r2SCAN run on tetragonal CaPd2SnSb [P4/nmm] finished: mean atoms-in-molecules (AIM) basin volume for Ca = 15.0 Å3, mean atoms-in-molecules (AIM) basin volume for Pd = 23.0 Å3, mean atoms-in-molecules (AIM) basin volume for Sn = 23.5 Å3, mean atoms-in-molecules (AIM) basin volume for Sb = 26.3 Å3
r²SCAN+rVV10 run on monoclinic NiV2S6 [C2/m] finished: mean atoms-in-molecules (AIM) basin volume for Ni = 11.4 Å3, mean atoms-in-molecules (AIM) basin volume for V = 8.3 Å3, mean atoms-in-molecules (AIM) basin volume for S = 20.9 Å3
r²SCAN+rVV10 run on trigonal Ag2PtI6 [P-31m] finished: mean atoms-in-molecules (AIM) basin volume for Ag = 20.6 Å3, mean atoms-in-molecules (AIM) basin volume for Pt = 18.6 Å3, mean atoms-in-molecules (AIM) basin volume for I = 41.3 Å3
r²SCAN+rVV10 run on monoclinic C6H6AgNO4 [P21/c] finished: mean atoms-in-molecules (AIM) basin volume for Ag = 18.6 Å3, mean atoms-in-molecules (AIM) basin volume for C = 8.8 Å3, mean atoms-in-molecules (AIM) basin volume for O = 15.6 Å3, mean atoms-in-molecules (AIM) basin volume for N = 9.0 Å3, mean atoms-in-molecules (AIM) basin volume for H = 4.3 Å3
r2SCAN run on tetragonal Y11In6Ge4 [I4/mmm] finished: mean atoms-in-molecules (AIM) basin volume for Y = 17.8 Å3, mean atoms-in-molecules (AIM) basin volume for In = 34.0 Å3, mean atoms-in-molecules (AIM) basin volume for Ge = 35.1 Å3
r2SCAN run on monoclinic Ba2CaIr3O12 [C2/m] finished: mean atoms-in-molecules (AIM) basin volume for Ba = 25.4 Å3, mean atoms-in-molecules (AIM) basin volume for Ca = 11.8 Å3, mean atoms-in-molecules (AIM) basin volume for Ir = 10.8 Å3, mean atoms-in-molecules (AIM) basin volume for O = 13.0 Å3
r2SCAN run on cubic Ba2Sr2Au3 [I213] finished: mean atoms-in-molecules (AIM) basin volume for Ba = 29.9 Å3, mean atoms-in-molecules (AIM) basin volume for Sr = 22.6 Å3, mean atoms-in-molecules (AIM) basin volume for Au = 44.9 Å3
r2SCAN run on tetragonal PaCu4Al2 [I4/mmm] finished: mean atoms-in-molecules (AIM) basin volume for Pa = 20.1 Å3, mean atoms-in-molecules (AIM) basin volume for Cu = 15.8 Å3, mean atoms-in-molecules (AIM) basin volume for Al = 9.9 Å3